revTPSS run on Ga₃Sc₅ in P6₃/mcm finished: unit cell volume (16 atoms) = 329.3 Å³
r²SCAN run on CuCoK₂H₆ in I4/mmm finished: unit cell volume = 219.8 Å³, number of atoms in the cell = 20
r²SCAN run on PtNi in Pm3̄m finished: unit cell volume = 25.89 Å³, number of formula units Z = 1, volume per atom = 12.95 Å³
HSE run on InGd₂ in P6₃/mmc finished: unit cell volume (Z = 2) = 175.5 Å³
GGA-PBEsol run on TiZnCu₂Se₄ in I4̄2m finished: unit cell volume = 344.2 Å³, number of formula units Z = 2
r²SCAN run on RuKBr₆ in F4̄3m finished: unit cell volume = 1106 Å³, number of formula units Z = 4
SG4 run on Cd2Hg3Te5 in R3m finished: unit cell volume (hexagonal axes) = 1033 Å³, number of formula units Z = 3
r²SCAN run on Bi₃O₄Br in P4/mmm finished: unit cell volume (Z = 1) = 145.6 Å³
r2SCAN+rVV10 run on Ba₂TeSe in R3̄m finished: unit cell volume (hexagonal axes) = 473.6 Å³, number of atoms in the cell = 12
GGA-PBE run on wurtzite AlAs finished: unit cell volume (4 atoms) = 94.17 Å³, volume per atom = 23.54 Å³
GGA-PBEsol run on AuScZr2O6 in Pmm2 finished: unit cell volume (10 atoms) = 140.5 Å³
r²SCAN run on Hf₃Si₂ in P4/mbm finished: unit cell volume = 179.3 Å³, number of formula units Z = 2, volume per atom = 17.93 Å³
GGA-PBE run on AlGa₂InP₄ in Cm finished: unit cell volume (16 atoms) = 357.5 Å³
GGA-PBEsol run on Co3In2Te2 in R-3m finished: unit cell volume (hexagonal axes) = 381.9 Å³, number of atoms in the cell = 21
OFR2 run on Al₆Mg₂CaC₆ in P3̄1m finished: unit cell volume = 179.6 Å³, number of formula units Z = 1, volume per atom = 11.98 Å³
AM05 run on Mg₂Na₂CS in P4mm finished: unit cell volume = 108.8 Å³, number of formula units Z = 1
SevenNet-l3i5 (machine-learned potential) run on Co2PtNi8 in C2/m finished: unit cell volume = 247.6 Å³, number of formula units Z = 2, volume per atom = 11.25 Å³
LDA run on SbS2H in R3m finished: unit cell volume (hexagonal axes, Z = 3) = 185.3 Å³
r2SCAN+rVV10 run on Li₃K₂I₅ in C2/m finished: unit cell volume (20 atoms) = 672.8 Å³
HSE run on NbTaSrO₄ in Pmc2₁ finished: unit cell volume (Z = 2) = 186.3 Å³, volume per atom = 13.31 Å³
vdW-DF3-opt2 run on InZn₂Ti₃ in P4/mmm finished: unit cell volume (Z = 1) = 97.43 Å³, volume per atom = 16.24 Å³
HSE run on CaRhSi in P4/nmm finished: unit cell volume = 118.6 Å³, number of formula units Z = 2
optB88-vdW run on K₂O in Pnma finished: unit cell volume = 237.8 Å³, number of atoms in the cell = 12
HSE run on cubic Ba2BiTaO6 in Fm-3m finished: unit cell volume (Z = 4) = 634.3 Å³